We ran r²SCAN on HfZrTiNi$_{4}$As$_{4}$ in Pm, No. 6 and found that its volume of the conventional unit cell (Z = 1) is 170.6 Å³.

When Li$_{9}$SrAl$_{3}$ in C2/m, No. 12 is calculated with r²SCAN, the unit cell volume is 531.2 Å³ and the number of atoms in the cell is 26.

When Sc5Sn3 in P63/mcm is calculated with r2SCAN+D4, the cell volume (Z = 2) is 370.9 Å³.

When Y$_{2}$NbPt$_{3}$Ge$_{4}$ in P$\bar{4}$m2, No. 115 is calculated with r²SCAN, the unit-cell volume (10 atoms) is 188.5 Å³.